First-principles data

| formula | symmetry | case | theory | remark | result | experimental value |
|---|---|---|---|---|---|---|
| monoclinic Cu(O₂)F₂ | C2/m | - | r²SCAN+rVV10 | - | magnitude of e²qQ/h at the O site 8.83 MHz; frequency of the uppermost O NQR line 2.65 MHz; main component Vzz of the EFG tensor at F -7.98 ×10²¹ V/m² | - |
| cinnabar (HgS) | - | P incorporated on the S sublattice | r²SCAN+rVV10, against HSE06's band edges | - | ionisation energy of the defect's deepest level with respect to the closer band edge 0.84 eV; donor CTL below the CB minimum 1.37 eV; acceptor ionization energy ΔEA from the valence band edge 0.84 eV; classical carrier capture barrier ΔEb 0.36 eV; peak position of the acceptor luminescence band 0.87 eV | - |
| tetragonal Ga₂AlSb₃ | I-4m2 | holes | HSE06 + spin-orbit coupling | - | thermopower at 600 K for a doping level of 1e+18 cm⁻³ 499 μV/K; thermopower at 600 K for a doping level of 1e+19 cm⁻³ 304 μV/K; thermopower at 600 K for a doping level of 1e+20 cm⁻³ 135 μV/K | - |
| monoclinic TeSe₂ | C2 | - | r²SCAN+rVV10 | - | bulk-to-shear modulus ratio 1.63; longitudinal elastic wave velocity (vl) 2.70 km s⁻¹; shear sound velocity 1.57 km s⁻¹; average elastic wave velocity vm 1.74 km s⁻¹; θD 169 K; minimum lattice thermal conductivity 0.35 W m-1 K-1 | - |
| wurtzite CdS | - | +2% [11-20] uniaxial strain | r2SCAN meta-GGA | - | unit cell dimension a 4.158 Å; c-axis length 6.739 Å; crystallographic density Dx 4.687 g/cm^3; mean nearest-neighbour (NN) spacing 2.549 Å; minimum distance from S to its nearest neighbors 2.549 Å; longest center-to-vertex distance in the S coordination polyhedron 2.555 Å | unstrained CdS (hexagonal, P63mc): density = 4.82 g/cm³ (298 K); unstrained CdS (wurtzite, P63mc): a = 4.14, c = 6.72 Å (298 K) |
| rhombohedral ZnAl₁₀O₁₆ | R3m | - | r2SCAN meta-GGA | signs depend on the cell's orientation | d33 coefficient for second-harmonic generation -0.19 pm/V; d31 coefficient for second-harmonic generation 0.02 pm/V; d22 coefficient for second-harmonic generation 0.02 pm/V | - |
| monoclinic Ag₂Al₂SeS₃ | C2 | - | B3LYP | - | static εr 8.1 | - |
| orthorhombic ScTiGe₄ | Amm2 | - | r2SCAN meta-GGA | - | K0 99 GPa | - |
| monoclinic AgAl₅Te₈ | C2 | - | r²SCAN+rVV10 | - | electron density-of-states effective mass 0.27 m_0; 300 K effective density of conduction-band states NC 3.5e+18 per cm³; energy difference between the first and second conduction bands 0.35 eV; mh 0.81 m_0; valence-band density-of-states effective mass 1.3 m_0; 300 K effective density of valence-band states NV 3.9e+19 per cm³ | - |
| SrZnF5 | C2/c | - | r²SCAN shifted to the HSE06 gap | - | refractive index for 589 nm light polarised parallel to the c-axis 0.51; refractive index along a* (λ = 589 nm) 2.80; real part of the refractive index for E ∥ b at 589 nm 3.14 | - |
| monoclinic Ag₂TeO₄ | C2/m | evaluated at temperature T = 300 K | r2SCAN meta-GGA | - | lattice thermal conductivity 4.6 W m-1 K-1; lattice contribution to thermal conductivity in the isotopically pure limit 4.7 W m-1 K-1; phonon thermal conductivity κph in grains of size 100 nm 4.0 W m-1 K-1; lattice thermal diffusivity 1.9 mm²/s; CV per unit volume 2.50 MJ/(m³ K); anharmonic phonon linewidth as a percentage of phonon frequency (weighted by heat capacity) 2.9 | - |
| SrZn2AlSi | Imm2 | - | r2SCAN meta-GGA | - | dNN(Zn–Si) 2.50 Å; shortest Zn–Zn bond length 2.57 Å; dNN(Al–Si) 2.59 Å; dNN(Sr–Si) 3.22 Å | - |
| orthorhombic Nd₃TaO₇ | C222₁ | evaluated at temperature T = 300 K | r2SCAN meta-GGA | - | 50% quantile of the κL-weighted phonon frequency distribution for a 100 nm grain size 66 cm-1; 90% quantile of the κL-weighted phonon frequency distribution for a 100 nm grain size 206 cm-1 | - |
| orthorhombic FeAl₂TeO₈ | Cmmm | evaluated at temperature T = 600 K | r²SCAN+U | - | lattice thermal conductivity κL of an individual 100 nm crystallite along the a axis 12 W m-1 K-1; phonon thermal conductivity in the b direction inside one 100 nm grain 6.8 W m-1 K-1; c-axis lattice thermal conductivity of a single 100 nm grain 15 W m-1 K-1 | - |
| triclinic Cr₃Ti(PO₄)₆ | P1 | - | r²SCAN+U shifted to the HSE06 gap | - | calculated absorption onset energy minus bandgap 0.02 eV; E_onset (direct absorption, α = 10/μm) 1.22 eV; direct absorption coefficient at 589 nm 32 per μm; ideal solar cell efficiency for a 0.5 μm thick absorber with direct absorption only 32.5 % | - |
| tetragonal NbMn₆Al₆Si₈ | I4/mmm | double counting: fixed, bands: pbesol, kelvin: 600 | PBEsol+DMFT at 600 K with a fixed double counting, paramagnetic | - | gap in the paramagnetic DMFT spectral function 0.0 eV; DMFT mass enhancement 1.17; DMFT-calculated electronic heat capacity coefficient per f.u. 4.6 mJ/(mol K²); largest persistent on-site moment along one axis in the paramagnetic DMFT solution 0.10 Bohr magnetons; maximum DMFT instantaneous local moment √⟨m_z²⟩ 1.76 Bohr magnetons | - |
| monoclinic V₂OBr₃ | P2₁/m | - | r²SCAN+U+rVV10 | - | dNN(V–O) 1.95 Å; dNN(V–Br) 2.59 Å | - |
| orthorhombic Sr₂LaCu₂GaO₇(611) slab | Ima2 | O-terminated, with 2 O and O beneath and, on the other side, terminated by 2 O, with 3 O beneath | r2SCAN meta-GGA | - | avg. surface energy γs 1.05 J m-2; average tensile surface stress (τ11 + τ22)/2 0.8 N/m | - |
| monoclinic ordered Sn₀.₂₅Ge₀.₇₅S | Pm | +1.2% biaxial strain parallel to (001) | r²SCAN+rVV10 | - | lowest q = 0 optical phonon frequency ν_opt (minus sign if imaginary) 46.25 cm-1 | - |
| Os4Si3Ge | R3 | - | r2SCAN meta-GGA | - | hole effective mass (harmonic mean over directions) 0.842 m_0; median energy of optical excitations 3.267 eV; enthalpy of mixing ΔH_mix from the P213 end members OsGe and OsSi 10.17 meV atom⁻¹ | - |
| amorphous Si65N35 at 2.564 g/cm³ | - | - | r²SCAN+rVV10 | a learned potential made the glass | k_min(300 K) in the Cahill-Pohl model 1.3 W m-1 K-1; high-T Cahill-Watson-Pohl minimum thermal conductivity 1.7 W m-1 K-1; vL 8.64 km s⁻¹; S-wave velocity 5.08 km s⁻¹ | - |
| tetragonal InAl₂BN₄ | P-42m | +3.6% [001] uniaxial strain | TASK | - | calculated smallest valence-to-conduction band gap at the same k-point 3.162 eV | - |
| tetragonal YCoAl₅ | P4/mmm | - | DFT (PBEsol) | - | mean atomic volume 16.9 Å³ per atom | - |
| orthorhombic Sr₂MgSe₃ | Immm | - | DFT (PBEsol) | - | frequency of the highest optical mode at Γ in the computed cell 219.1 cm-1 | - |
| cubic CrGa₄ | Im-3m | - | r2SCAN meta-GGA | - | Raman efficiency of the strongest peak 0 ×10⁻⁹ per cm per sr; Raman efficiency (total) 0 ×10⁻⁹ per cm per sr | - |
| Nb4Rh5In | P4/mmm | - | r2SCAN meta-GGA | - | spectral extent of optical hyperbolicity 0.00 eV; average interband dielectric loss factor ε″ over the 800–2500 nm band 32 | - |
| rhombohedral ErAlO₃ | R-3c | - | LDA (VWN) | - | largest local magnetic moment (spin contribution) 2.830 Bohr magnetons | - |
| monoclinic Gd₂CoSi₂ | C2/m | - | r2SCAN meta-GGA | - | volume-normalized absorption cross section of a small nanosphere in water (400–700 nm) 14 μm²/μm³; volume-normalized absorption cross section of a small nanosphere in water (700–1350 nm) 5.4 μm²/μm³ | - |
| ZnBr2 | I41/acd | Se on Br's site, site 32g at 0.01 -0.0 0.88, in the growth that favours it most | r²SCAN+rVV10 with HSE06 band edges | - | formation energy (charge +1, Fermi level at VBM) 0.58 eV; formation energy (charge 0, Fermi level at VBM) 1.45 eV; formation energy (charge -1, Fermi level at VBM) 3.81 eV | - |
| tetragonal ordered Ta₀.₅Nb₀.₅Mo₃ | P4/mmm | SL with (m, n) = (1, 1) | DFT-LDA | - | calculated energy band gap 0.00 eV | - |
| triclinic Tl₄Nb₂S₁₁ | P-1 | - | r²SCAN+rVV10 | - | C11 27.3 GPa; C12 18.4 GPa; C13 21.0 GPa; C22 35.3 GPa; C23 17.0 GPa; C33 36.7 GPa | - |
| triclinic C₈H₁₂O₅ | P-1 | - | HSE06 hybrid DFT | - | calculated smallest direct band-gap energy Eg,dir 4.43 eV; calculated band gap with SOC 4.43 eV | - |